Within r2SCAN, hexagonal MgCrB4 in P6/mmm is found to have a magnetic moment of 0.0 μB/atom. Ta7W5 in Cmmm was studied in PET-OMat-S (machine-learned potential), where its shear modulus (Hill average) equals 62.99 GPa, its Young's modulus (Hill average) equals 172.7 GPa, its Poisson's ratio (Hill average) equals 0.370, its longitudinal speed of sound in a polycrystal equals 4.182 km/s, its transverse speed of sound in a polycrystal equals 1.897 km/s and its elastic Debye temperature equals 246.3 K.